Calculated properties

## BaSbO3 [#148]
SevenNet-l3i5 (machine-learned potential) results
volume of the conventional unit cell (hexagonal axes): 473.1 Å³
number of atoms in the cell: 30

## MgBiO3 [R-3]
HSE06 results
volume of the unit cell (hexagonal axes, Z = 6): 399.6 Å³